crystal, space group, method, remark, result
In₂CdGeN₄, I4̄2m, r2SCAN+SOC, "The undoped crystal's own electrons and holes change the coefficient by 10 μV/K or more up to 10¹⁹ per cm³ at 600 K and up to 10²⁰ at 900 K, and the second set's often at heavier doping and lower temperature too. Those values, of which some even have their sign reversed, hang on the gap, and on giving electrons and holes the same relaxation time. r2SCAN usually makes a gap too narrow. HSE06 gives these bands a gap of 1.16 eV", intrinsic S at 300 K -608 μV K⁻¹; intrinsic S at 600 K -281 μV K⁻¹; intrinsic S at 900 K -181 μV K⁻¹
PdSb2F12, P-1, r2SCAN+SOC, "The undoped crystal's own electrons and holes change the coefficient by 10 μV/K or more up to 10¹⁹ per cm³ at 600 K and up to 10²⁰ at 900 K, and the second set's often at heavier doping and lower temperature too. Those values, of which some even have their sign reversed, hang on the gap, and on giving electrons and holes the same relaxation time. r2SCAN usually makes a gap too narrow. HSE06 gives these bands a gap of 2.87 eV; The holes are so heavy that they may hop rather than move in bands, which the calculation assumes", intrinsic Seebeck coefficient along the direction of highest electrical conductivity at 600 K -690 μV K⁻¹; intrinsic Seebeck coefficient along the direction of highest electrical conductivity at 900 K -489 μV K⁻¹; zero-doping Seebeck coefficient at 600 K in the second most conductive principal direction 534 μV K⁻¹; zero-doping Seebeck coefficient at 900 K in the second most conductive principal direction 390 μV K⁻¹; intrinsic Seebeck coefficient along the least conductive principal axis at 600 K -256 μV K⁻¹; intrinsic Seebeck coefficient along the least conductive principal axis at 900 K -147 μV K⁻¹
Y₄N₂SeS₂, C2/m, r2SCAN+SOC, -, intrinsic S at 900 K 144 μV K⁻¹
In₃AsS₃, Cm, r2SCAN+SOC, "The undoped crystal's own electrons and holes change the coefficient by 10 μV/K or more up to 10¹⁹ per cm³ at 900 K, and the second set's often at heavier doping and lower temperature too. Those values hang on the gap, and on giving electrons and holes the same relaxation time. r2SCAN usually makes a gap too narrow. HSE06 gives these bands a gap of 1.25 eV", intrinsic Seebeck coefficient along the direction of highest electrical conductivity at 600 K -188 μV K⁻¹; intrinsic Seebeck coefficient along the direction of highest electrical conductivity at 900 K -112 μV K⁻¹; zero-doping Seebeck coefficient at 600 K in the second most conductive principal direction -662 μV K⁻¹; zero-doping Seebeck coefficient at 900 K in the second most conductive principal direction -464 μV K⁻¹; intrinsic Seebeck coefficient along the least conductive principal axis at 600 K -604 μV K⁻¹; intrinsic Seebeck coefficient along the least conductive principal axis at 900 K -427 μV K⁻¹